Calculated properties

Formula	Symmetry	Theory	Mean formation energy of a set of vacancies [eV]
Mg2Ni3Cu	R-3m	r2SCAN	1.44
AlB2-type uranium disilicide	-	PBEsol	1.64
Fe3Ir13	Im-3m	r2SCAN	1.96